DFT results

compound, symmetry, method, result
cubic LaLu₃B, Pm-3m, DFT-LDA, unit-cell volume (Z = 1) 120.5 Å³
rhombohedral AgLi₄Cl₅, R-3m, PBEsol+D3, "unit-cell volume (hexagonal axes, 30 atoms) 498.6 Å³"
CaMg4Au, Pmma, r²SCAN, unit-cell volume (12 atoms) 287.4 Å³
tetragonal SnLa₄S₃, I4/mmm, r²SCAN, unit-cell volume (16 atoms) 452.8 Å³
rhombohedral Ga₄InAsSb₄, R3m, HSE, unit-cell volume (hexagonal axes) 867.8 Å³; number of atoms in the cell 30
orthorhombic TiZrPbSnO₆, Pmm2, SevenNet-0 (machine-learned potential), unit-cell volume (10 atoms) 143.9 Å³
rhombohedral Sc₂GeTe, R-3m, r²SCAN, "unit-cell volume (hexagonal axes, 12 atoms) 280.8 Å³; volume per atom 23.40 Å³"
SiC3, P-4m2, PET-OMat-S (machine-learned potential), unit-cell volume 32.40 Å³; number of formula units Z 1
tetragonal NiNdGe, P4/nmm, r²SCAN, unit-cell volume (6 atoms) 119.3 Å³
tetragonal RhFeBaP₂, I-4m2, r²SCAN, unit-cell volume 189.0 Å³; number of atoms in the cell 10
orthorhombic TiGeSi, F222, PET-OMat-S (machine-learned potential), unit-cell volume 364.0 Å³; number of formula units Z 8
tetragonal ULi₃O₄, I4/mmm, PET-OMat-S (machine-learned potential), unit-cell volume (16 atoms) 170.5 Å³